NaTlUF6 in P-31c by r²SCAN+U => magnitude of ms(U) with SOC 1.57 Bohr magnetons, net μ_spin (SOC) 1.90 μB per formula unit
cubic Hf2FeCo in #225 by DFT (r2SCAN) => magnitude of ms(Hf) with SOC 0.27 Bohr magnetons, magnitude of ms(Fe) with SOC 1.20 Bohr magnetons, magnitude of ms(Co) with SOC 1.26 Bohr magnetons, net μ_spin (SOC) 1.18 μB per formula unit
monoclinic Ba5CmO6 in #12 by DFT (r2SCAN) => abs(ms) on Cm (SOC) 6.27 Bohr magnetons
monoclinic MnNi4Sb in #12 by DFT (r2SCAN) => magnitude of ms(Mn) with SOC 3.55 Bohr magnetons
rhombohedral CrPa2O7 in #166 by DFT (r2SCAN) => magnitude of ms(Cr) with SOC 2.09 Bohr magnetons, net μ_spin (SOC) 2.00 μB per formula unit
orthorhombic U2ZrS5 in #62 by DFT (r2SCAN) => magnitude of ms(U) with SOC 2.42 Bohr magnetons, net μ_spin (SOC) 5.73 μB per formula unit
monoclinic Cs3Ba2NpS6 in #12 by r²SCAN+rVV10 => magnitude of ms(Np) with SOC 2.20 Bohr magnetons
monoclinic Sr4GdBiO8 in #10 by DFT (r2SCAN) => magnitude of ms(Gd) with SOC 6.82 Bohr magnetons
CaYSb in I4/mmm by r²SCAN+rVV10 => magnitude of ms(Y) with SOC 0.16 Bohr magnetons, net μ_spin (SOC) 0.54 μB per formula unit
tetragonal Ta3MoFe2 in #123 by DFT (r2SCAN) => magnitude of ms(Fe) with SOC 1.61 Bohr magnetons
K6NpO6 in R-3 by DFT (r2SCAN) => magnitude of ms(Np) with SOC 0.98 Bohr magnetons, net μ_spin (SOC) 0.95 μB per formula unit
monoclinic KTlAgCl6 in #5 by r²SCAN+rVV10 => magnitude of ms(Ag) with SOC 0.40 Bohr magnetons
trigonal TlMgUBr6 in #163 by r²SCAN+U => magnitude of ms(U) with SOC 2.68 Bohr magnetons, net μ_spin (SOC) 2.90 μB per formula unit
Cs2Np3O8(SeO3)2 in P-1 by DFT (r2SCAN) => magnitude of ms(Np) with SOC 0.74 Bohr magnetons
trigonal RbNaTaBr6 in #163 by r²SCAN+rVV10 => magnitude of ms(Ta) with SOC 0.60 Bohr magnetons, net μ_spin (SOC) 0.98 μB per formula unit
triclinic Sr2OsO5(OH) in #1 by DFT (r2SCAN) => magnitude of ms(Os) with SOC 0.34 Bohr magnetons
monoclinic KAgBiCl6 in #5 by r²SCAN+rVV10 => magnitude of ms(Ag) with SOC 0.40 Bohr magnetons
monoclinic plutonium(III) phosphate in #14 by DFT (r2SCAN) => magnitude of ms(Pu) with SOC 4.34 Bohr magnetons, net μ_spin (SOC) 4.85 μB per formula unit
orthorhombic Na2NpCl5 in #63 by r²SCAN+U => magnitude of ms(Np) with SOC 3.54 Bohr magnetons, net μ_spin (SOC) 3.88 μB per formula unit
tetragonal VPd2Au in #123 by DFT (r2SCAN) => magnitude of ms(V) with SOC 1.63 Bohr magnetons
rhombohedral Eu2AsI in #166 by r²SCAN+rVV10 => magnitude of ms(Eu) with SOC 6.80 Bohr magnetons, net μ_spin (SOC) 13.96 μB per formula unit
monoclinic PbTcO4 in #14 by DFT (r2SCAN) => magnitude of ms(Tc) with SOC 0.41 Bohr magnetons, net μ_spin (SOC) 0.98 μB per formula unit
monoclinic Sr2CePaO6 in #14 by DFT (r2SCAN) => magnitude of ms(Ce) with SOC 0.92 Bohr magnetons, net μ_spin (SOC) 0.99 μB per formula unit
orthorhombic TlNpTaO6 in #74 by r²SCAN+U => magnitude of ms(Np) with SOC 0.97 Bohr magnetons
tetragonal Zr6MnAu in #139 by DFT (r2SCAN) => magnitude of ms(Mn) with SOC 3.59 Bohr magnetons, net μ_spin (SOC) 2.48 μB per formula unit
monoclinic LiPaCl5 in #15 by r²SCAN+rVV10 => magnitude of ms(Pa) with SOC 0.85 Bohr magnetons
Na2ScPaTe4 in P2/m by r²SCAN+rVV10 => magnitude of ms(Sc) with SOC 0.22 Bohr magnetons, magnitude of ms(Pa) with SOC 1.20 Bohr magnetons
tetragonal Fr4PuO5 in #79 by r²SCAN+U => magnitude of ms(Pu) with SOC 1.74 Bohr magnetons
MnIn2IO8 in Cmmm by DFT (r2SCAN) => magnitude of ms(Mn) with SOC 3.21 Bohr magnetons
monoclinic AmSe2Cl2 in #12 by r²SCAN+rVV10 => magnitude of ms(Am) with SOC 5.63 Bohr magnetons
tetragonal CoIr in #123 by DFT (r2SCAN) => magnitude of ms(Co) with SOC 1.96 Bohr magnetons
Na4IrO5 in P-1 by DFT (r2SCAN) => magnitude of ms(Ir) with SOC 1.02 Bohr magnetons